According to DFT-PBE, tetragonal ScGaN2 (P4/mmm, tetragonal) has a unit cell volume of 43.30 Å³ and a number of atoms in the cell of 4.
At the DFT (r2SCAN) level, orthorhombic Zn2Ru5Se10S2 (Pca2_1, orthorhombic) shows a unit cell volume of 1368 Å³, a number of formula units Z of 4 and a volume per atom of 18.00 Å³.
At the PBE+U level, Ni2In2O5 (Cmc21) shows a unit cell volume (Z = 4) of 476.3 Å³.
At the HSE06+D3 level, InGa3Te2Se2 (Cm) shows a cell volume of 469.6 Å³ and a number of formula units Z of 2.